Computed values

Q: What does r2SCAN + SOC give for holes in LiSO3F (space group C2/m) (remark: The holes are so heavy that they may hop rather than move in bands, which the calculation assumes)?
A: The Seebeck coefficient (1e+18 cm⁻³ doping, 600 K) is 810 μV/K, the Seebeck coefficient (1e+19 cm⁻³ doping, 600 K) is 612 μV/K, the Seebeck coefficient (1e+20 cm⁻³ doping, 600 K) is 414 μV/K and the Seebeck coefficient (1e+21 cm⁻³ doping, 600 K) is 217 μV/K.

Q: What does DFT (r2SCAN) give for Sc2Pd2Sn (space group R-3m)?
A: The 5p orbital population per Sn atom (occupied states) is 3.3 and the Sn 5p-band center vs. E$_{F}$ (occupied states) is -3.08 eV.

Task: estimate the vdW-DF2 result for V$_{3}$Mo$_{2}$Cr$_{4}$ (space group P-3m1, No. 164) (remark: doubtful: it includes the strain energy of another functional's geometry).
Answer: E$_{form}$ 0.03 eV/atom

Q: What does DFT (r2SCAN) give for CsRb2SiF7 (space group P4/mbm)?
A: The ΔE$_{hull}$ is 0.0 meV atom⁻¹, the cohesive energy (E$_{coh}$) is 4.51 eV/atom and the theoretical density is 4.09 g/cm^3.